DFT results

Formula  Symmetry  Theory  Remark  Result
ordered ZnS0.5Se0.5  R3m  DFT (PBEsol)  -  volume of the conventional unit cell (hexagonal axes) 249.5 Å³; number of atoms in the cell 12
Sr2Ni4GeSi  P-3m1  DFT (PBEsol)  -  volume of the conventional unit cell 146.3 Å³; number of atoms in the cell 8
AsPd5Sc  P4/mmm  mBEEF  -  volume of the conventional unit cell (7 atoms) 110.5 Å³
wurtzite CdSe  P63mc  DFT (PBE)  -  volume of the conventional unit cell 119.5 Å³; number of atoms in the cell 4
InLiO2  I41/amd  r²SCAN+rVV10  -  volume of the conventional unit cell (16 atoms) 171.8 Å³; volume per atom 10.74 Å³
baddeleyite-type NOTa  -  MACE-MPA-0 (machine-learned potential)  -  volume of the conventional unit cell (12 atoms) 130.4 Å³
AlGa2N4Y  I-4m2  PET-MAD-S 1.6 (machine-learned potential)  -  volume of the conventional unit cell (Z = 2) 171.7 Å³
CaCdYZn  P4mm  SOGGA  -  volume of the conventional unit cell 96.42 Å³; number of atoms in the cell 4
BiTl4  P-3m1  r²SCAN+SOC  -  volume of the conventional unit cell 153.4 Å³; number of atoms in the cell 5
Y3In  P63/mmc  r2SCAN meta-GGA  -  volume of the conventional unit cell (Z = 2) 233.4 Å³; volume per atom 29.17 Å³
Al2MgO6Zr  Imm2  rigid-ion Morse (force field)  -  volume of the conventional unit cell 192.7 Å³; number of formula units Z 2
HfTe2  P-3m1  vdW-DF-cx  -  volume of the conventional unit cell 89.55 Å³; number of formula units Z 1
CdMgSTe  R3m  MS1  -  volume of the conventional unit cell (hexagonal axes) 700.6 Å³; number of formula units Z 6
CdSnO2Se  P4/mmm  PET-OMat-S (machine-learned potential)  -  volume of the conventional unit cell (5 atoms) 91.51 Å³; volume per atom 18.30 Å³
CoGe6Sr2  C2/m  DFT (PBE)  -  volume of the conventional unit cell (Z = 4) 786.2 Å³
MgSe2Zn  R3m  GAM  -  volume of the conventional unit cell (hexagonal axes) 314.5 Å³; number of formula units Z 3; volume per atom 26.21 Å³
BFe2Si2Y2  C2/m  r2SCAN meta-GGA  -  volume of the conventional unit cell (14 atoms) 224.1 Å³
Br2O4Sr  Ccce  r²SCAN+D3(BJ)  -  volume of the conventional unit cell 473.9 Å³; number of formula units Z 4
PtRuSnTi  Imm2  r2SCAN meta-GGA  -  volume of the conventional unit cell (Z = 2) 127.0 Å³
CuNi3  I4/mmm  r2SCAN meta-GGA  -  volume of the conventional unit cell 85.68 Å³; number of atoms in the cell 8
CdNd2O2Se2  P42/nmc  r²SCAN+rVV10  -  volume of the conventional unit cell 296.8 Å³; number of formula units Z 2
rock-salt ScSe  Fm-3m  MACE-MPA-0 (machine-learned potential)  -  volume of the conventional unit cell (8 atoms) 162.7 Å³
BeCu2GeS4  I-42m  B1WC  -  volume of the conventional unit cell (Z = 2) 268.5 Å³
ZrGeO4  P21  SevenNet-l3i5 (machine-learned potential)  doubtful  volume of the conventional unit cell 134.9 Å³; number of atoms in the cell 12; volume per atom 11.24 Å³
LaScSi  I4/mmm  DFT (PBE)  -  volume of the conventional unit cell (Z = 4) 304.9 Å³
matlockite-type BaFCl  P4/nmm  r2SCAN meta-GGA  -  volume of the conventional unit cell (Z = 2) 142.2 Å³
A15 Nb3Si  -  r²SCAN+rVV10  -  volume of the conventional unit cell 131.5 Å³; number of atoms in the cell 8
C16H12O2  P21  r²SCAN+rVV10  -  volume of the conventional unit cell 562.8 Å³; number of atoms in the cell 60
Ni3PdRu4Si4  Pm  r2SCAN meta-GGA  -  volume of the conventional unit cell 148.6 Å³; number of atoms in the cell 12; volume per atom 12.39 Å³
AlCu2GaS4  I-4  HSE06+D3  -  volume of the conventional unit cell 289.3 Å³; number of atoms in the cell 16
AuMoZr2  P4/mmm  HSEsol  -  volume of the conventional unit cell 74.60 Å³; number of formula units Z 1; volume per atom 18.65 Å³
Cu4InSn  F-43m  PET-MAD-S 1.6 (machine-learned potential)  -  volume of the conventional unit cell 358.9 Å³; number of atoms in the cell 24